[r²SCAN+rVV10] Bi2Se2S in R-3m, No. 166: energy above hull = 0.0 meV/atom, cohesive energy = 3.16 eV/atom, density = 7.20 g/cm³, formation energy with spin-orbit coupling = -0.337 eV/atom
[LDA] Al4IrRh3 in P4/mmm, No. 123, -2% biaxial strain in the (110) plane: density of states within about 0.2 eV of the Fermi level = 0.295 states/eV per atom
[r²SCAN] Y2Se3 in R-3, No. 148: density = 4.625 g/cm³, mean distance to the nearest neighbour = 2.831 Å, lattice constant a = 7.142 Å, lattice constant c = 20.23 Å, mean distance from the Y site to its 6 nearest neighbours = 2.870 Å [lab value: Y2Se3 (Fddd): density = 5.13 g/cm³]
[r²SCAN] PdAc2LiO6 in P2_1/c, No. 14: mean Bader charge (Li) = 0.90 e, mean Bader charge (Pd) = 1.55 e, mean Bader charge (Ac) = 2.30 e, mean Bader charge (O) = -1.17 e
[HSE06] Tb7Cu2Te2 in Imm2 (remark: 4f moments left out; the magnetic order is undecided): largest atomic moment = 0.11 μB, magnetisation = 0.06 T
[SCAN+rVV10] Mg6SSe5 in C2/m, No. 12: volume = 19.7 Å³ per atom
[DD-r²SCANH with spin-orbit coupling] Zn2SiSe4 in I-4: excess of the least direct gap over the band gap by DD-r2SCANH = 0.00 eV
[r²SCAN] Pt4CuSe8 in F-43m, No. 216: absorption of a small sphere in water (400 to 700 nm) = 13 μm²/μm³, absorption of a small sphere in water (700 to 1350 nm) = 3.2 μm²/μm³